Simulation summary

Formula, Space group, Theory, Result
Na3LiH4Te4, "P1, triclinic", GGA-PBEsol, lowest optical phonon at the zone centre (negative if imaginary) 22.84 cm⁻¹; mean electronic relative permittivity 3.615; long-wavelength refractive index (mean over directions) 1.901
C18H20N8NiO2, "P-1, triclinic", r²SCAN+rVV10, formation energy -0.10 eV per atom
TaW8Mo3, "C2/m, monoclinic", r²SCAN, "electrons per atom (filled shells, Ta 5d) 4.0; band centre from the Fermi level (filled shells, Ta 5d) -2.77 eV; electrons per atom (filled shells, W 5d) 4.9; band centre from the Fermi level (filled shells, W 5d) -3.03 eV; electrons per atom (filled shells, Mo 4d) 5.2; band centre from the Fermi level (filled shells, Mo 4d) -3.05 eV"
"Si0.46875Ge0.40625Sn0.125/Ge, strained to Si0.28125Ge0.71875 (001)", -, HSE06 + spin-orbit coupling, electron barrier from the first layer into the second 0.154 eV; hole barrier from the first layer into the second -0.193 eV; calculated first layer's gap 0.741 eV; calculated second layer's gap 0.702 eV